Computed values

Task: estimate the r2SCAN meta-GGA result for the (101) alpha-sodium aluminum hydride surface (outermost layer Na, subsurface H).
Answer: half the trace of the surface stress tensor (tensile positive) 0.0 N/m

Task: estimate the r2SCAN meta-GGA result for the (100) La3 O3 Sn1 surface (C2/m) (outermost layer O, subsurface Sn).
Answer: half the trace of the surface stress tensor (tensile positive) 0.6 N/m

Task: estimate the r2SCAN meta-GGA result for the (0001) shandite-type Co3Sn2S2 surface (outermost layer half a plane of Sn, subsurface S).
Answer: half the trace of the surface stress tensor (tensile positive) 2.0 N/m

Q: What does r2SCAN+rVV10 give for the (101) C12H10O2PbS2 surface (P21/c) (outermost layer H, subsurface half a plane of H4C2O2, 2 C and H)?
A: The half the trace of the surface stress tensor (tensile positive) is 0.2 N/m.

Q: What does r2SCAN meta-GGA give for the (11-2) Ga3 Pd7 surface (C2/m) (outermost layer Pd2Ga, subsurface Pd)?
A: The half the trace of the surface stress tensor (tensile positive) is 1.9 N/m.

Q: What does r2SCAN meta-GGA give for the (101) Er1 Fe2 Ge2 surface (I4/mmm) (outermost layer half a plane of Er, subsurface Fe)?
A: The half the trace of the surface stress tensor (tensile positive) is -0.1 N/m.

Q: What does r2SCAN meta-GGA give for the (100) Ba2 Ga2 O7 Si1 surface (P21) (outermost layer half a plane of Ba, subsurface O)?
A: The half the trace of the surface stress tensor (tensile positive) is -0.4 N/m.

Task: estimate the r2SCAN+rVV10 result for the (101) surface of Ca5Bi3O (I4/mcm) (ending in half a plane of Ca over Bi).
Answer: half the trace of the surface stress tensor (tensile positive) 0.7 N/m

Q: What does r2SCAN+U give for the (010) surface of La2NiO4 (Cmce) (ending in O over La)?
A: The half the trace of the surface stress tensor (tensile positive) is 2.2 N/m.

Task: estimate the r2SCAN meta-GGA result for the (103) Ge1 V1 Zr1 surface (I4/mmm) (outermost layer half a plane of V, subsurface Ge).
Answer: half the trace of the surface stress tensor (tensile positive) 1.6 N/m

Task: estimate the r2SCAN meta-GGA result for the (001) B2 Nb2 Ru1 surface (P4/mnc) (outermost layer half a plane of Nb, subsurface Ru).
Answer: half the trace of the surface stress tensor (tensile positive) 4.4 N/m

Task: estimate the r2SCAN meta-GGA result for the (01-12) Al2 C3 Cr5 surface (R-3m) (outermost layer Al, subsurface Cr, Cr, C and CrC).
Answer: half the trace of the surface stress tensor (tensile positive) 1.4 N/m

Task: estimate the r2SCAN meta-GGA result for the (100) surface of ScV2Ga4 (I4/mmm) (ending in 2 Ga over ScV2).
Answer: half the trace of the surface stress tensor (tensile positive) 2.4 N/m

Q: What does r2SCAN+rVV10 give for the (001) surface of Sn2H3CPO3Cl2 (P-1) (ending in Cl over Sn)?
A: The half the trace of the surface stress tensor (tensile positive) is -0.1 N/m.

Task: estimate the r2SCAN meta-GGA result for the (100) Ta1 W7 surface (Im-3m) (outermost layer half a plane of W, subsurface TaW3).
Answer: half the trace of the surface stress tensor (tensile positive) 3.3 N/m

Q: What does r2SCAN+rVV10 give for the (-111) surface of CuP15 (P-1) (ending in P over P, CuP, P, P and 6 P)?
A: The half the trace of the surface stress tensor (tensile positive) is -0.1 N/m.

Q: What does r2SCAN meta-GGA give for the (001) Ti3P-type Ta3Ge surface (outermost layer Ta (out of TaGe), subsurface Ge (out of TaGe) and Ta)?
A: The half the trace of the surface stress tensor (tensile positive) is 2.0 N/m.

Q: What does r2SCAN meta-GGA give for the (001) Pd1 Pt1 Sr1 surface (Imma) (outermost layer half a plane of Pd, subsurface Sr)?
A: The half the trace of the surface stress tensor (tensile positive) is 1.7 N/m.

Q: What does r2SCAN meta-GGA give for the (10-2) Ge1 La1 S3 surface (P21/c) (outermost layer S, subsurface La)?
A: The half the trace of the surface stress tensor (tensile positive) is -0.1 N/m.

Task: estimate the r2SCAN meta-GGA result for the (01-18) surface of YRh4Ga2Al (R-3m) (ending in Rh over YRh2Ga2Al).
Answer: half the trace of the surface stress tensor (tensile positive) 3.3 N/m

Q: What does r2SCAN+rVV10 give for the (110) In1 K1 Te2 surface (I4/mcm) (outermost layer half a plane of K, subsurface Te)?
A: The half the trace of the surface stress tensor (tensile positive) is 0.1 N/m.

Task: estimate the r2SCAN meta-GGA result for the (100) Te1 V3 surface (Pm-3n) (outermost layer half a plane of V, subsurface V2Te).
Answer: half the trace of the surface stress tensor (tensile positive) 1.6 N/m

Task: estimate the r2SCAN meta-GGA result for the (001) surface of LiBeAs (P4/nmm) (ending in Li over As).
Answer: half the trace of the surface stress tensor (tensile positive) 0.5 N/m